Computed values

With r2SCAN, we obtain for trigonal Al<sub>3</sub>As<sub>2</sub>Sb in P3m1 a unit cell volume of 149.9 Å³ and a number of atoms in the cell of 6.